{"formula": "MnMgRb2F6", "sg": "P4/mmm, #123", "case": "(001) in-plane biaxial strain of +1.5%, no out-of-plane cell relaxation", "xc": "HSE06+BSE", "remark": "not the ground state", "exciton binding energy (lowest direct state) [eV]": 2.062, "589 nm refractive index with excitonic contributions included": 1.466}
{"formula": "NbYO4", "sg": "P-4m2, #115", "xc": "G0W0+BSE", "exciton binding energy (lowest direct state) [eV]": 0.395, "energy of the first bright exciton [eV]": 3.296, "589 nm refractive index with excitonic contributions included": 2.520}
{"formula": "hexagonal LiO", "sg": "P63/mmc", "case": "-4.5% biaxial strain in the (10-10) plane, other dimensions held", "xc": "G0W0+BSE", "exciton binding energy (lowest direct state) [eV]": 2.510, "589 nm refractive index with excitonic contributions included": 1.625}
{"formula": "TaLi7O6", "sg": "R3, #146", "xc": "HSE06+BSE", "exciton binding energy (lowest direct state) [eV]": 1.913, "energy of the first bright exciton [eV]": 4.285, "589 nm refractive index with excitonic contributions included": 2.000}
{"formula": "PbSnO3", "sg": "R-3", "xc": "HSE06+BSE", "exciton binding energy (lowest direct state) [eV]": 0.479, "energy of the first bright exciton [eV]": 3.776, "strong optical absorption onset E_onset at 10 μm⁻¹ [eV]": 3.586, "reflectance R at λ = 589 nm [%]": 15.95, "n at 589 nm": 2.330}
{"formula": "YLi2RbCl6", "sg": "R-3, #148", "xc": "HSE06+BSE", "exciton binding energy (lowest direct state) [eV]": 1.994, "energy of the first bright exciton [eV]": 5.063, "589 nm refractive index with excitonic contributions included": 1.734}
{"formula": "ferroelectric LiNbO3", "sg": "R3c", "case": "+1% biaxial strain in the (11-20) plane, other dimensions held", "xc": "G0W0+BSE", "exciton binding energy (lowest direct state) [eV]": 0.709, "energy of the first bright exciton [eV]": 5.197, "589 nm refractive index with excitonic contributions included": 2.253, "observed": "unstrained LiNbO3 (R3c): refractive index 2.29 (at 633 nm, zero field)"}
{"formula": "TeO2", "sg": "Fdd2, #43", "case": "(001) biaxial strain, ε = +1%", "xc": "HSE06+BSE", "exciton binding energy (lowest direct state) [eV]": 0.523, "energy of the first bright exciton [eV]": 4.509, "589 nm refractive index with excitonic contributions included": 2.342, "observed": "unstrained TeO2 (phase not stated): refractive index 2.26 (at 633 nm, circularly polarised light)"}